{"compound": "Y₄Ge₇", "space_group": "P2₁", "system": "In_Ge (site 2 of 7), 1 in every 28 substituted", "method": "HSE06", "energy of substitution [eV]": 0.63}
{"compound": "ZnBaPF", "space_group": "P4/nmm", "system": "holes", "method": "HSE06 + spin-orbit coupling", "(PF/τ)_max (300 K) [×10¹⁰ W/(m K² s)]": 18, "(PF/τ)_max (600 K) [×10¹⁰ W/(m K² s)]": 38, "(PF/τ)_max (900 K) [×10¹⁰ W/(m K² s)]": 52}
{"compound": "ScFeC2", "space_group": "Amm2", "method": "r²SCAN + spin-orbit coupling", "Sc orbital magnetic moment (spin quantization axis along a) [μB]": 0.000}
{"compound": "Dy4Te3S4", "space_group": "C2/m", "system": "S vacancy, site 4g at 0 0.28 0", "method": "r²SCAN+rVV10 with HSE06 band edges", "remark": "further charges may be stable", "E_ZPL (hole capture, initial charge +1) [eV]": 1.33, "reorganization energy for hole capture by the q = +1 defect [eV]": 0.73, "mean phonon energy of the q → q + 1 hole-capture transition with q = +1 [meV]": 13, "Huang–Rhys factor (lower bound) for hole capture in the +1 charge state": 58.6, "classical nonradiative hole-trapping barrier (defect charge +1 before capture) [eV]": 0.12, "PL peak position for radiative hole capture by the +1 charge state [eV]": 0.59}
{"compound": "amorphous Ge₁₉Si₁₁As₂₉Se₄₁", "method": "r²SCAN+rVV10", "remark": "a learned potential made the glass", "dielectric constant (electronic part)": 8.66, "zero-frequency dielectric constant": 12.3}
{"compound": "Rb₂S", "space_group": "Pnma", "method": "HSE06+D3", "magnetic moment per atom [μB per atom]": 0.00}
{"compound": "MoSSe monolayer (S side down)/NbS₂", "method": "r²SCAN+rVV10", "unrelaxed work of adhesion [J/m^2]": 0.324, "vertical separation dz at the interface [Å]": 3.19, "contact work function [eV]": 6.30, "sheet-induced vacuum level shift [eV]": -1.10}
{"compound": "Pt₂PdCoO₆", "space_group": "Cmmm", "system": "for T = 600 K", "method": "r²SCAN+U", "median free path ℓ of the phonons that carry heat [nm]": 31, "median group velocity of heat-carrying phonons [km/s]": 3.0, "median heat-carrier lifetime [ps]": 9.5}
{"compound": "AgYOS", "space_group": "R3̄m", "method": "r²SCAN shifted to the HSE06 gap", "calculated blueshift of the absorption onset from the bandgap [eV]": 0.26, "lowest photon energy with direct absorption coefficient α_dir ≥ 10 μm⁻¹ [eV]": 3.65, "α at 589 nm (direct transitions only) [per μm]": 0.016, "maximum theoretical PV efficiency for a 0.5-micrometer-thick absorber (direct absorption only) [%]": 13.4}
{"compound": "amorphous Zr76Mg24 oxynitride with 38% N", "method": "r²SCAN+rVV10", "remark": "a learned potential made the glass", "mass per unit volume [g/cm3]": 5.120, "modulus of elasticity in tension [GPa]": 148, "mean cation coordination number": 5.67, "bond length (mean) [Å]": 2.130, "per-atom formation energy [eV per atom]": -2.71}
{"compound": "Sn₃Y₅", "space_group": "P6₃/mcm", "system": "neutral Vac_Sn, Sn-rich", "method": "r2SCAN", "formation energy before relaxation [eV]": 3.74}
{"compound": "BaSr3Mg8", "space_group": "P3m1", "method": "r2SCAN", "free-carrier plasma frequency [eV]": 3.09, "r.m.s. Fermi speed [×10⁵ m/s]": 4.19, "electrical resistivity times electron MFP [×10⁻¹⁶ Ω m²]": 23.5, "ωp,min [eV]": 2.50, "largest principal plasma frequency [eV]": 3.34, "product of resistivity and electron mean free path along the most favourable axis [×10⁻¹⁶ Ω m²]": 20.3}
{"compound": "AlPS4", "space_group": "I-4", "system": "-3% biaxial strain in the (001) plane", "method": "r²SCAN+D4", "ΔE vs. the undeformed cell [meV/atom]": 3.164, "average of the two in-plane principal stresses (tension taken as positive) [GPa]": -0.746}
{"compound": "SnSr₄Se₅", "space_group": "I4", "system": "electrons", "method": "r²SCAN + spin-orbit coupling", "thermopower at 300 K for a doping level of 1e+18 cm⁻³ [μV K⁻¹]": -637, "thermopower at 300 K for a doping level of 1e+19 cm⁻³ [μV K⁻¹]": -438, "thermopower at 300 K for a doping level of 1e+20 cm⁻³ [μV K⁻¹]": -237, "thermopower at 300 K for a doping level of 1e+21 cm⁻³ [μV K⁻¹]": -42}
{"compound": "CaAuGaAl", "space_group": "Amm2", "method": "r2SCAN", "mean Bader basin volume V_Bader of Ca [Å3]": 13.5, "mean Bader basin volume V_Bader of Au [Å3]": 31.3, "mean Bader basin volume V_Bader of Ga [Å3]": 21.0, "mean Bader basin volume V_Bader of Al [Å3]": 13.1}
{"compound": "InClBr2", "space_group": "P1", "method": "rVV10", "average volume per atom [Å³/atom]": 30.2}
{"compound": "K₂N₂O₅", "space_group": "P2₁/m", "method": "derived from HSE06, and from the study of self-trapping (r²SCAN, with the carrier's self-interaction removed), with any spin-orbit correction", "calculated Eg (incl. any SOC shift) − STH level depth [eV]": 1.44}
{"compound": "ordered Mg₀.₄Zn₀.₆Se", "space_group": "R3m", "method": "PBEsol", "εs": 9.1}
{"compound": "LaMnN2", "space_group": "Pmmn", "method": "r2SCAN", "root-mean-square displacement of La along one axis at 298 K [Å]": 0.064, "root-mean-square displacement of Mn along one axis at 298 K [Å]": 0.064, "root-mean-square displacement of N along one axis at 298 K [Å]": 0.077}
{"compound": "Sn₃InSc₂", "space_group": "I4₁/amd", "method": "r2SCAN", "remark": "metallic, and in good metals electrons carry most of the heat", "B/G": 1.66, "longitudinal sound velocity vL [km/s]": 4.35, "shear-wave speed cs [km/s]": 2.51, "average speed of sound [km/s]": 2.79, "Debye characteristic temperature [K]": 291, "minimum lattice contribution to the thermal conductivity [W/m-K]": 0.64}
{"compound": "In₃Au₂Ba₈", "space_group": "Cmmm", "method": "r2SCAN", "color coordinate L*": 77, "a*": -1, "CIE 1976 b* coordinate": 4, "colour coordinate C* (CIELAB)": 4}
{"compound": "Al₂CdTe₂Se₂", "space_group": "P1", "method": "r²SCAN+rVV10 shifted to the HSE06 gap", "refractive index at 589 nm in a direction 26° from the a axis": 2.72, "589 nm refractive index along an indicatrix axis inclined at 51° to b": 2.74, "589 nm refractive index along an indicatrix axis inclined at 39° to b": 2.78}
{"compound": "CuNi₂Y₅", "space_group": "I4/mcm", "method": "r2SCAN", "ε1 at 633 nm": -4.9, "ε″(633 nm)": 16}
{"compound": "AuAlTi2O6", "space_group": "P4/mmm", "system": "at 3 GPa", "method": "r2SCAN", "average volume per atom [Å³/atom]": 10.8}
{"compound": "NiTeSe₃", "space_group": "C2/m", "method": "HSE06", "calculated band gap including spin-orbit coupling [eV]": 0.00}
{"compound": "Sn₂Cr₃V₃", "space_group": "R32", "method": "r2SCAN", "magnetic moment per atom [μB per atom]": 0.06}
{"compound": "Hf(SO4)2", "space_group": "Pnma", "system": "at 300 K", "method": "r2SCAN", "κph with boundary scattering for 100 nm grains [W/m-K]": 1.2, "constant-volume heat capacity [MJ/(m³ K)]": 2.25}
{"compound": "(100) ThCr2Si2-type Fe₂TbGe₂ surface", "system": "7.9 Å thin film", "method": "PBEsol", "mean nearest-neighbour distance [Å]": 2.424, "geometric slab thickness excluding atomic radii [Å]": 6.594, "separation of the closest pair of atoms [Å]": 2.311}
{"compound": "Ir₅La₈Ba", "space_group": "C2/m", "method": "r2SCAN", "EFG Vzz (Ba) [×10²¹ V/m²]": -3.97, "magnitude of e²qQ/h at the Ba site [MHz]": 22.6, "maximum barium nuclear quadrupole resonance (NQR) frequency [MHz]": 11.5}
{"compound": "Ru₃Hf₂Sb₂", "space_group": "R3m", "system": "for T = 600 K", "method": "r2SCAN", "a-axis lattice thermal conductivity of a single 100 nm grain [W/m-K]": 4.0, "single-grain lattice thermal conductivity κl (b axis, 100 nm grain) [W/m-K]": 4.0, "lattice thermal conductivity along the c axis within a single 100 nm grain [W/m-K]": 3.4}
{"compound": "KNpO₁₁N₃", "space_group": "C2/c", "method": "r2SCAN", "elastic tensor component C46 [GPa]": -1.5}
{"compound": "Sc₃BC₃", "space_group": "Cmcm", "method": "r2SCAN", "ρλ product along the least favorable axis [×10⁻¹⁶ Ω m²]": 49.9}